First-principles data

## ZnTl2SnAs4 in No. 121
DFT-PBEsol results
volume of the conventional unit cell: 440.2 Å³
number of atoms in the cell: 16

## FeAsS in No. 14
PET-OMat-S (machine-learned potential) results
volume of the conventional unit cell: 173.7 Å³
number of formula units Z: 4

## NbSiC2 in No. 156
DFT-PBEsol results
volume of the conventional unit cell: 96.77 Å³
number of atoms in the cell: 8
volume per atom: 12.10 Å³

## PtSe in No. 84
hybrid DFT (HSE06) results
volume of the conventional unit cell (Z = 8): 314.7 Å³